## SrLa2Se2F4 [I4/mmm]
PBEsol results
volume: 18.6 Å³/atom

## La$_5$Si$_3$O$_{13}$ [P6$_3$/m]
r2SCAN results
elastic constant (C11): 193 GPa
elastic constant (C12): 77.7 GPa
elastic constant (C13): 96.4 GPa
elastic constant (C33): 214 GPa
elastic constant (C44): 38.4 GPa

## KZn2(BO3)Br2 [R32], electrons
HSE06 with spin–orbit coupling results
Seebeck coefficient at 600 K (doping 1e+18 per cm³): -476 μV/K
Seebeck coefficient at 600 K (doping 1e+19 per cm³): -282 μV/K
Seebeck coefficient at 600 K (doping 1e+20 per cm³): -112 μV/K

## Nb5Ru [P4/mmm]
HSE06 results
remark: doubtful: it includes the strain energy of another functional's geometry
formation energy: -0.21 eV/atom